Q: What does r²SCAN+rVV10 give for KBa2NpS5 (space group Immm)?
A: The net moment is 0.00 μB/atom.

Q: What does HSE06 hybrid DFT give for NaCs$_2$AsO$_3$ (space group P2$_1$3, no. 198)?
A: The calculated band gap is 3.71 eV.

Q: What does r2SCAN meta-GGA give for VAl$_5$ (space group P6$_3$22)?
A: The states at the Fermi level per eV per atom of its element (V 3d) is 1.43 and the states at the Fermi level per eV per atom of its element (Al 3p) is 0.17.

Task: estimate the r2SCAN meta-GGA result for Sc$_8$AgGa$_2$ (space group C2/m).
Answer: elastic constant (C46) 1.0 GPa

Task: estimate the r2SCAN meta-GGA result for Ac$_3$Cu$_2$AmO$_8$ (space group P4mm).
Answer: net moment 0.38 μB/atom

Task: estimate the r²SCAN+U+rVV10 result for CsTlFe$_2$I$_8$ (space group P-3).
Answer: field gradient Vzz (Cs) 0.39 ×10²¹ V/m², field gradient's asymmetry (Cs) 0.40, quadrupole coupling size (Cs) 0.032 MHz, highest NQR line (Cs) 0.007 MHz, field gradient Vzz (Tl) -3.78 ×10²¹ V/m² and field gradient's asymmetry (Tl) 0.05

Task: estimate the r2SCAN meta-GGA result for a-Co$_{84}$Zr$_{16}$ (at.%) (remark: a learned potential made the glass; some cells are partly ordered; this method failed its lab check).
Answer: vibrational thermal conductivity at 300 K 0.87 W/(m K)

Q: What does r2SCAN meta-GGA give for ZnGe(SO$_4$)$_3$ (space group R3c)?
A: The gap slope with pressure is 169 meV/GPa, the calculated gap slope with log volume is -10.9 eV, the calculated least direct gap slope with log volume is -11.0 eV and the hydrostatic bulk modulus is 64.8 GPa.

Task: estimate the r2SCAN meta-GGA result for TaPd6Zn (space group P4/mmm).
Answer: bulk modulus 191 GPa

Q: What does r2SCAN meta-GGA give for Nb$_{14}$PtSn (space group Cmmm)?
A: The bulk modulus is 181 GPa.

Q: What does r²SCAN+rVV10 with HSE06 band edges give for N on As's site in Sr3Si2As4 (space group C2/c) (site 8f at 0.25 0.2 0.28, in the growth that favours it most)?
A: The formation energy with Fermi level in mid gap is 1.82 eV.

Q: What does DFT (PBEsol) give for FeNi$_4$ (space group Immm)?
A: The density of states within about 0.2 eV of the Fermi level is 1.175 states/eV per atom, the spin polarisation near the Fermi level is -71.77 % and the largest spin moment on one atom is 2.666 μB.

Task: estimate the r2SCAN meta-GGA result for VFeCo$_2$ (space group P4/mmm).
Answer: field gradient Vzz (Co) -1.42 ×10²¹ V/m², field gradient's asymmetry (Co) 0.24, quadrupole coupling size (Co) 14.4 MHz and highest NQR line (Co) 3.07 MHz

Task: estimate the r²SCAN+U result for BaMn(PO$_4$)$_2$ (space group C2/m).
Answer: highest phonon frequency 1183 cm-1, highest longitudinal phonon frequency at gamma 1171 cm-1, mean phonon frequency 484 cm-1, Debye temperature of the mean phonon frequency 929 K, widest phonon gap 193 cm-1 and zero point energy 90.0 meV/atom

Task: estimate the HSE06 hybrid DFT result for TbAgSe$_2$ (space group I4$_1$md).
Answer: undoped conductivity over relaxation time (a, 900 K) 0.0011 ×10¹⁸ per Ω m s and undoped conductivity over relaxation time (c, 900 K) 0.00078 ×10¹⁸ per Ω m s

Q: What does r2SCAN meta-GGA give for beta-TaON (space group P2$_1$/c)?
A: The specific heat at 300 K is 0.253 J/(g K).